| Compound | Space group | Case | Theory | Result |
|---|---|---|---|---|
| Co2N | Pnnm | (001)-plane biaxial strain: +1.6% | PBEsol+DMFT | Sommerfeld constant 15.369 mJ/(mol K²) |
| Ni10HgAu | C2/m | +6.75% shear deformation between [010] and [100] | PBEsol+DMFT | Sommerfeld constant 228.2 mJ/(mol K²) |
| TaSiTe | P4/nmm | - | r2SCAN+rVV10 | energy above the convex hull 57 meV/atom; cohesive energy 5.65 eV atom⁻¹; DOS at EF 0.39 per eV per atom; bare Sommerfeld coefficient 2.73 mJ/(mol K²); mass per unit volume 8.88 g/cm³; ΔHf (incl. SOC) -0.424 eV atom⁻¹ |
| Au2Si | Fm-3m | - | DFT-r2SCAN | energy above the convex hull 63 meV/atom; cohesive energy 3.79 eV atom⁻¹; DOS at EF 0.35 per eV per atom; bare Sommerfeld coefficient 2.46 mJ/(mol K²); mass per unit volume 13.07 g/cm³; ΔHf (incl. SOC) 0.030 eV atom⁻¹ |
| Ca9In4H | I4/m | - | DFT-r2SCAN | energy above the convex hull 8 meV/atom; cohesive energy 2.66 eV atom⁻¹; DOS at EF 0.68 per eV per atom; bare Sommerfeld coefficient 22.5 mJ/(mol K²); mass per unit volume 3.25 g/cm³ |
| Ti5NbMn4 | P4/mmm | - | DFT-r2SCAN | energy above the convex hull 19 meV/atom; cohesive energy 4.36 eV atom⁻¹; DOS at EF 0.86 per eV per atom; bare Sommerfeld coefficient 20.3 mJ/(mol K²); mass per unit volume 6.36 g/cm³ |
| B2 CoGa | Pm-3m | - | DFT-PBEsol | directionally averaged linear coefficient of thermal expansion (CTE) at 300 K 11.74 ppm/°C; Grüneisen γ(300 K) 2.090; Cp at 300 K 48.06 J/(mol K); 298.15 K entropy 58.18 J/(mol K) |
| ZrAlC2 | P4/mmm | - | PET-OMAD-S (machine-learned potential) | lowest ω_opt(Γ) (< 0 if imaginary) 160.9 cm^-1; directionally averaged linear coefficient of thermal expansion (CTE) at 300 K 11.13 ppm/°C; linear thermal expansion coefficient perpendicular to the c axis at 300 K 8.242 ppm/°C; linear expansion coefficient α∥c at 300 K 16.91 ppm/°C; Grüneisen γ(300 K) 2.303; Cp at 300 K 79.96 J/(mol K) |